First-principles data

Within r2SCAN, InRuZr2 (P2/m) is found to have an interband ε2 (0.5 eV) of 50, an interband ε2 (0.75 eV) of 31, an interband ε2 (1 eV) of 27, an interband ε2 (1.25 eV) of 31, an interband ε2 (1.5 eV) of 34 and an interband ε2 (2 eV) of 27. MoNb2Te6 (C2/m) was studied in r2SCAN+rVV10, where its interband ε2 (3 eV) equals 12 and its interband ε2 (5 eV) equals 9.6. Ga14InMg (Amm2) was studied in r2SCAN, where its interband ε2 (0.5 eV) equals 284, its interband ε2 (0.75 eV) equals 147, its interband ε2 (1 eV) equals 86, its interband ε2 (1.25 eV) equals 62, its interband ε2 (1.5 eV) equals 42 and its interband ε2 (2 eV) equals 23. Within r2SCAN, TiCu2Sb (P4/mmm) is found to have an interband ε2 (0.5 eV) of 21, an interband ε2 (0.75 eV) of 25, an interband ε2 (1 eV) of 20, an interband ε2 (1.25 eV) of 18, an interband ε2 (1.5 eV) of 20 and an interband ε2 (2 eV) of 17. Within r2SCAN, Ga3Ir4Y2Ge (P-4m2) is found to have an interband ε2 (0.5 eV) of 61, an interband ε2 (0.75 eV) of 30, an interband ε2 (1 eV) of 29, an interband ε2 (1.25 eV) of 23, an interband ε2 (1.5 eV) of 24 and an interband ε2 (2 eV) of 20. Within r2SCAN, AlPd3Zr2 (P63/mmc) is found to have an interband ε2 (0.5 eV) of 96, an interband ε2 (0.75 eV) of 66, an interband ε2 (1 eV) of 47, an interband ε2 (1.25 eV) of 36, an interband ε2 (1.5 eV) of 29 and an interband ε2 (2 eV) of 19. Within r2SCAN+rVV10, La6SbSe3S2 (C2/m) is found to have an interband ε2 (3 eV) of 3.7 and an interband ε2 (5 eV) of 6.4. In3Pt2Sc3 (P-62m) was studied in r2SCAN, where its interband ε2 (3 eV) equals 13 and its interband ε2 (5 eV) equals 8.7. Within r2SCAN, TaNb2Tc3 (P4/mmm) is found to have an interband ε2 (0.5 eV) of 19, an interband ε2 (0.75 eV) of 15, an interband ε2 (1 eV) of 12, an interband ε2 (1.25 eV) of 14, an interband ε2 (1.5 eV) of 24 and an interband ε2 (2 eV) of 51. Within r2SCAN, Rh2La2Ge (C2/c) is found to have an interband ε2 (0.5 eV) of 50, an interband ε2 (0.75 eV) of 36, an interband ε2 (1 eV) of 33, an interband ε2 (1.25 eV) of 26, an interband ε2 (1.5 eV) of 22 and an interband ε2 (2 eV) of 20. Pt3Al5Si (C2/c) was studied in r2SCAN, where its interband ε2 (0.5 eV) equals 105, its interband ε2 (0.75 eV) equals 49, its interband ε2 (1 eV) equals 26, its interband ε2 (1.25 eV) equals 15, its interband ε2 (1.5 eV) equals 8.6 and its interband ε2 (2 eV) equals 3.9. BiGa2Au3 (Pmmn) was studied in r2SCAN, where its interband ε2 (3 eV) equals 14 and its interband ε2 (5 eV) equals 4.8. CuPt4Ca2As3 (P-4m2) was studied in r2SCAN, where its interband ε2 (0.5 eV) equals 36, its interband ε2 (0.75 eV) equals 21, its interband ε2 (1 eV) equals 19, its interband ε2 (1.25 eV) equals 17, its interband ε2 (1.5 eV) equals 18 and its interband ε2 (2 eV) equals 15. Ga8PdZr2 (P4/mmm) was studied in r2SCAN, where its interband ε2 (0.5 eV) equals 113, its interband ε2 (0.75 eV) equals 60, its interband ε2 (1 eV) equals 40, its interband ε2 (1.25 eV) equals 32, its interband ε2 (1.5 eV) equals 27 and its interband ε2 (2 eV) equals 21. Within r2SCAN, PdNiCa2N (P4/mmm) is found to have an interband ε2 (3 eV) of 7.4 and an interband ε2 (5 eV) of 3.0. Pt6Pd5Mg (Immm) was studied in r2SCAN, where its interband ε2 (0.5 eV) equals 142, its interband ε2 (0.75 eV) equals 79, its interband ε2 (1 eV) equals 57, its interband ε2 (1.25 eV) equals 43, its interband ε2 (1.5 eV) equals 33 and its interband ε2 (2 eV) equals 20. Within r2SCAN, AgFeZr2 (P4/mmm) is found to have an interband ε2 (3 eV) of 13 and an interband ε2 (5 eV) of 8.1. In3IrMg2 (P63/mmc) was studied in r2SCAN, where its interband ε2 (0.5 eV) equals 80, its interband ε2 (0.75 eV) equals 39, its interband ε2 (1 eV) equals 26, its interband ε2 (1.25 eV) equals 20, its interband ε2 (1.5 eV) equals 23 and its interband ε2 (2 eV) equals 22. Within r2SCAN, PdSc (Pnma) is found to have an interband ε2 (0.5 eV) of 68, an interband ε2 (0.75 eV) of 49, an interband ε2 (1 eV) of 39, an interband ε2 (1.25 eV) of 27, an interband ε2 (1.5 eV) of 18 and an interband ε2 (2 eV) of 15. ZnPt12Hf3 (P4/mmm) was studied in r2SCAN, where its interband ε2 (3 eV) equals 26 and its interband ε2 (5 eV) equals 9.9. UCdBi2 (P4/mmm) was studied in r2SCAN+rVV10, where its interband ε2 (3 eV) equals 15 and its interband ε2 (5 eV) equals 8.3. Within r2SCAN, InRu4Sb12 (Im-3) is found to have an interband ε2 (0.5 eV) of 48, an interband ε2 (0.75 eV) of 24, an interband ε2 (1 eV) of 12, an interband ε2 (1.25 eV) of 12, an interband ε2 (1.5 eV) of 12 and an interband ε2 (2 eV) of 17. Within r2SCAN, Au2CuLa2 (C2/m) is found to have an interband ε2 (3 eV) of 7.7 and an interband ε2 (5 eV) of 6.4. ZnCuIr2 (C2/m) was studied in r2SCAN, where its interband ε2 (0.5 eV) equals 62, its interband ε2 (0.75 eV) equals 44, its interband ε2 (1 eV) equals 33, its interband ε2 (1.25 eV) equals 30, its interband ε2 (1.5 eV) equals 25 and its interband ε2 (2 eV) equals 30. Rh5Sc2SiB2 (P4/mbm) was studied in r2SCAN, where its interband ε2 (3 eV) equals 13 and its interband ε2 (5 eV) equals 12. Within r2SCAN, RhRuHfGe (I-4m2) is found to have an interband ε2 (3 eV) of 23 and an interband ε2 (5 eV) of 17. Within r2SCAN, Pd8Ge2Sb (C2/m) is found to have an interband ε2 (0.5 eV) of 61, an interband ε2 (0.75 eV) of 34, an interband ε2 (1 eV) of 27, an interband ε2 (1.25 eV) of 23, an interband ε2 (1.5 eV) of 21 and an interband ε2 (2 eV) of 16. Within r2SCAN, TaNbRhCu (Pmmm) is found to have an interband ε2 (0.5 eV) of 72, an interband ε2 (0.75 eV) of 62, an interband ε2 (1 eV) of 46, an interband ε2 (1.25 eV) of 37, an interband ε2 (1.5 eV) of 36 and an interband ε2 (2 eV) of 24. Within r2SCAN, Sn2InAu (Cmcm) is found to have an interband ε2 (3 eV) of 9.0 and an interband ε2 (5 eV) of 2.7. Within r2SCAN+rVV10, SnCuSb2 (I-42d) is found to have an interband ε2 (3 eV) of 14 and an interband ε2 (5 eV) of 8.1. Within r2SCAN, Cu3SrSi (Imma) is found to have an interband ε2 (3 eV) of 10 and an interband ε2 (5 eV) of 4.8. Within r2SCAN, Sr2Pt4SnSi3 (P-4m2) is found to have an interband ε2 (3 eV) of 5.7 and an interband ε2 (5 eV) of 5.9.